Computed values

formula & space group & method & heat capacity at 50 K and constant volume [J/(mol K)] & heat capacity at 100 K and constant volume [J/(mol K)] & heat capacity at 200 K and constant volume [J/(mol K)] & heat capacity at 298 K and constant volume [J/(mol K)] & heat capacity at 600 K and constant volume [J/(mol K)] & heat capacity at 1000 K and constant volume [J/(mol K)] \\
\hline
β-Cu2V2O7 & C2/c & DFT-r2SCAN & 40 & 94 & 164 & 202 & 250 & 264 \\
BaSbSe2F & P-1 & r2SCAN+rVV10 & 52.0 & 89.5 & 113.0 & 119.0 & 123.5 & 124.0 \\
Ca3Bi2Te6 & R-3m & r2SCAN+rVV10 & 141 & 222 & 258 & 267 & 273 & 274 \\
KNaV2O6 & C2/c & DFT-r2SCAN & 41 & 98 & 158 & 189 & 227 & 240 \\
EuGe3 & P63/mmc & DFT-r2SCAN & 47.6 & 78.8 & 93.6 & 96.8 & 99.2 & 99.6 \\
LiZnAsO4·H2O & Pna21 & DFT-r2SCAN & 34 & 73 & 129 & 163 & 207 & 224 \\
NiNb2O6 & P321 & r2SCAN+U & 17.1 & 60.3 & 132.3 & 169.2 & 207.0 & 217.8 \\
C15 ThRu2 & - & DFT-r2SCAN & 37.5 & 60.0 & 70.5 & 72.9 & 74.4 & 74.7 \\
LiNdGeO4 & Pbcn & DFT-r2SCAN & 17.5 & 51.1 & 102.9 & 130.9 & 161.0 & 169.4 \\
GeP2S6 & R3 & r2SCAN+rVV10 & 40.5 & 99.9 & 162.9 & 189.9 & 214.2 & 220.5 \\
EuSnSbO6 & P312 & DFT-r2SCAN & 27.9 & 69.3 & 133.2 & 170.1 & 207.9 & 217.8 \\
CaAgScF6 & P42nm & DFT-r2SCAN & 54.0 & 109.8 & 171.0 & 196.2 & 216.9 & 221.4 \\